When In2AgY (#123) is calculated with DFT (r2SCAN), the formation energy per atom is -0.42 eV atom⁻¹.
We ran PET-OMat-S (machine-learned potential) on InGa2BN4 (R3m) and found that its cell volume per atom is 11.3 A^3/atom.
When Os2TbSi2 (#139) is calculated with DFT (r2SCAN), the electronic DOS at the Fermi energy is 0.50 per eV per atom.
We ran DFT (r2SCAN) on Sn2CaBa (#63) and found that its total DOS at the Fermi energy calculated with SOC is 0.31 per eV per atom.
When InTi4GeC2 (#187) is calculated with DFT (r2SCAN), the second-order elastic constant C11 is 307 GPa, the second-order elastic constant C12 is 80.1 GPa, the second-order elastic constant C13 is 72.7 GPa, the second-order elastic constant C33 is 290 GPa and the second-order elastic constant C44 is 108 GPa.
We ran DFT (r2SCAN) on titanium silicon carbide MAX phase (at 600 kelvin) and found that its wavenumber below which vibrational modes carry 50% of the heat current is 106 cm^-1 and its wavenumber below which vibrational modes carry 90% of the heat current is 291 cm^-1.
We ran r2SCAN+rVV10 with HSE06 band edges on H in an interstitial position in Sb2TeSe2 (#160) (growth conditions giving the lowest defect formation energy) and found that its midgap formation energy is 1.34 eV.
When a Cl-on-S substitution in germanium disulfide (GeS2) (#137) (growth conditions giving the lowest defect formation energy) is calculated with r2SCAN+rVV10 with HSE06 band edges, the formation energy E_f of the defect with charge +1 for a Fermi level at the top of the valence band is -0.03 eV, the formation energy E_f of the defect with charge 0 for a Fermi level at the top of the valence band is 1.30 eV and the formation energy E_f of the defect with charge -1 for a Fermi level at the top of the valence band is 2.93 eV.
We ran DFT (r2SCAN) on ZnCdSi2P4 (#82) and found that its second-order elastic constant C16 is 0.1 GPa.
When PdTaSi (#189) is calculated with PBEsol+DMFT, the max. long-lived d moment (PM state) is 0.026 Bohr magnetons, the highest instantaneous on-site magnetic moment of the d electrons is 0.808 Bohr magnetons and the quasiparticle mass enhancement 1/Z is 1.009.
We ran DFT (LDA) on SrAl2C2 (P-3m1) and found that its m_e* is 0.35 m_0.
We ran r2SCAN + spin-orbit coupling on C6H13ClN2 (#36) and found that its spin-splitting energy ΔE (VB) is 7 meV and its conduction band spin-splitting energy is 0.00 meV.
We ran DFT (r2SCAN) on Fe2La2O3S2 (#139) (at 300 kelvin) and found that its wavenumber below which vibrational modes carry 50% of the heat current is 79 cm^-1 and its wavenumber below which vibrational modes carry 90% of the heat current is 370 cm^-1.
We ran DFT (r2SCAN) on Pd4VTa (#12) and found that its Ta 5d PDOS per atom integrated over occupied states is 3.8, its occupied Ta 5d band centre relative to E_F is -2.96 eV, its V 3d PDOS per atom integrated over occupied states is 3.8, its occupied V 3d band centre relative to E_F is -1.73 eV, its Pd 4d PDOS per atom integrated over occupied states is 9.2 and its occupied Pd 4d band centre relative to E_F is -3.49 eV.
When the inner-shell 3d electrons of In atoms in In2Ba3O6 (#139) (reference: indium, in space group 139) is calculated with DFT (r2SCAN), the core-electron binding energy (CEBE) measured from the VB top is 442.86 eV, the core-level shift is -1.04 eV, the core-level binding energy shift due to initial-state effects is -2.57 eV and the relaxation contribution to the binding energy shift is 1.54 eV.
When the InP/InP0.5As0.5 interface (substrate: InP(110)) is calculated with HSE06 + spin-orbit coupling, the barrier height for electrons going from InP to InP0.5As0.5 is -0.181 eV, the barrier height for holes going from InP to InP0.5As0.5 is -0.343 eV, the computed band gap of InP is 1.384 eV and the computed band gap of InP0.5As0.5 is 0.860 eV.
We ran HSEsol on TiMo2Co (Imm2) and found that its computed bandgap energy is 0.00 eV.
We ran DFT (r2SCAN) on MgCuLaSe3 (#11) and found that its rms displacement of Mg along the a axis at 298 K is 0.111 Å, its rms vibrational amplitude of Mg in the b direction at 298 K is 0.114 Å, its rms displacement of Mg along c at 298 K is 0.113 Å, its rms displacement of Se along the a axis at 298 K is 0.099 Å, its rms vibrational amplitude of Se in the b direction at 298 K is 0.090 Å and its rms displacement of Se along c at 298 K is 0.094 Å.
We ran r2SCAN + spin-orbit coupling on electrons in BaSiTe3 (P-1) (remark: The undoped crystal's own electrons and holes change the coefficient by 10 μV/K or more up to 10¹⁸ per cm³ at 900 K, and the second set's often at heavier doping and lower temperature too. Those values hang on the gap, and on giving electrons and holes the same relaxation time. r2SCAN usually makes a gap too narrow. HSE06 gives these bands a gap of 1.43 eV) and found that its S at carrier concentration 1e+18 cm⁻³ and T = 900 K is -616 uV/K, its S at carrier concentration 1e+19 cm⁻³ and T = 900 K is -514 uV/K, its S at carrier concentration 1e+20 cm⁻³ and T = 900 K is -317 uV/K and its S at carrier concentration 1e+21 cm⁻³ and T = 900 K is -120 uV/K.
When GaRhLa3 (#12) is calculated with DFT (r2SCAN), the N_5d(E_F) of La in states/(eV·La atom) is 0.78, the N_4f(E_F) of La in states/(eV·La atom) is 0.084, the N_4d(E_F) of Rh in states/(eV·Rh atom) is 0.22, the N_4s(E_F) of Ga in states/(eV·Ga atom) is 0.025 and the N_4p(E_F) of Ga in states/(eV·Ga atom) is 0.57.
We ran DFT (r2SCAN) on HfMo on amorphous HfO2 (remark: a learned potential made the glass; this method failed a lab check: effective work function on HfO₂) and found that its gate electrode EWF is 3.504 eV.
When Al2Rh2Co2MnTi (#115) is calculated with DFT (r2SCAN), the average Bader volume of Ti is 8.9 Å³, the average Bader volume of Mn is 10.5 Å³, the average Bader volume of Co is 14.7 Å³, the average Bader volume of Rh is 21.4 Å³ and the average Bader volume of Al is 6.0 Å³.
We ran r2SCAN+rVV10 on EuSrBr2F2 (#99) and found that its energy above the convex hull is 0.0 meV per atom, its atomization energy per atom is 4.89 eV atom⁻¹ and its density is 5.70 g/cm3.
When non-crystalline Ta0.53Si0.25Sr0.22O2.045 is calculated with r2SCAN+rVV10 (remark: a learned potential made the glass), the density is 5.934 g/cm3, the modulus of elasticity in tension is 71.800 GPa, the average cation coordination number is 5.591, the mean nearest-neighbour bond distance is 2.092 Å and the formation energy E_f is -3.092 eV atom⁻¹.